Calculated properties

Rb2Zn3RuF12 in R-3m, #166 was studied in r2SCAN, where its m(Ru) equals 1.20 μ_B. Fe5Ni4 in I4/mmm, #139 was studied in r2SCAN, where its m(Ni) equals 0.75 μ_B. Within r²SCAN+U+rVV10, Mn3SBr7 in P3, #143 is found to have a m(Mn) of 4.01 μ_B and a m(S) of -0.41 μ_B. KAgCoBr4 in I-4, #82 was studied in r²SCAN+U+rVV10, where its m(Co) equals 2.62 μ_B and its m(Br) equals 0.04 μ_B. Within r2SCAN, Rb2Pu(PO4)2 in P-3, #147 is found to have a m(Pu) of 3.59 μ_B. Within r²SCAN+rVV10, MnSbSe3 in Pnma, #62 is found to have a m(Mn) of 3.87 μ_B and a m(Sb) of 0.04 μ_B. Within r2SCAN, YMnPt6 in P4/mmm is found to have a m(Mn) of 4.14 μ_B. MnFe2SnN in P4/mmm, #123 was studied in r2SCAN, where its m(Mn) equals -3.03 μ_B, its m(Fe) equals 2.36 μ_B and its m(N) equals 0.06 μ_B. FeCo6Si3 in P21/m, #11 was studied in r2SCAN, where its m(Fe) equals 3.14 μ_B. Within r2SCAN, CuNiCoSe4 in Imma, #74 is found to have a m(Ni) of 0.33 μ_B. CoPdGa2 in P4/mmm, #123 was studied in r2SCAN, where its m(Co) equals 1.06 μ_B and its m(Pd) equals 0.05 μ_B. Y7BCl12 in R-3, #148 was studied in r²SCAN+rVV10, where its m(B) equals -0.09 μ_B. Within r²SCAN+U+rVV10, K3NiCl6 in P4/mnc is found to have a m(Ni) of 1.14 μ_B. Within r²SCAN+rVV10, C4H4Br2CuN8O6 in P21/c, #14 is found to have a m(Cu) of 0.68 μ_B. Y12MgNi6 in Im-3, #204 was studied in r2SCAN, where its m(Ni) equals 0.06 μ_B. Hf3Fe8Al in R3m was studied in r2SCAN, where its m(Al) equals -0.15 μ_B.